Computed values

When LuSi2TaO8 [I-4m2] is calculated with SG4, the directionally averaged hole effective mass (harmonic mean) is 5.709 m_e.
When Ba2 C3 Cd1 N6 [C2/m, monoclinic] is calculated with LDA, the directionally averaged hole effective mass (harmonic mean) is 1.150 m_e.
When C₄H₁₀N₄O₂ [P2₁/c, monoclinic] (shear strain of +1.8% between the [010] and [001] directions) is calculated with rVV10 (remark: doubtful), the directionally averaged hole effective mass (harmonic mean) is 4.680 m_e.
We ran PBEsol on Br3 Mn1 Tl1 [Pm3̄m, cubic] and found that its directionally averaged hole effective mass (harmonic mean) is 0.705 m_e and its maximum spin magnetic moment on a single atom is 4.219 μB.